Calculated properties

Compound & Symmetry & System & Theory & Electron POP scattering rate at 900 K (undoped crystal) [per ps] & AMSET thermopower at n = 10¹⁹ cm⁻³ and T = 900 K [uV/K] \\
\hline
tetragonal InAuGeTe$_4$ & I$\bar{4}$ & temperature: 900, bands: hse06, carriers: electrons, doping: 19 & AMSET without the carriers' screening of phonons (r²SCAN's bands fitted to HSE06's, with spin-orbit coupling) & 57.4 & -340 \\